Task: estimate the r²SCAN+rVV10 result for 82.2SiO<sub>2</sub>·11.1Li<sub>2</sub>O·6.7CaO glass (remark: a learned potential made the glass).
Answer: high-frequency relative permittivity (ε<sub>∞</sub>) 2.27 and total static dielectric constant 5.28